We ran r²SCAN on monoclinic RhTi₂Se₄ (C2/m) and found that its ε″ (interband, 3 eV) is 11 and its ε″ (interband, 5 eV) is 6.9.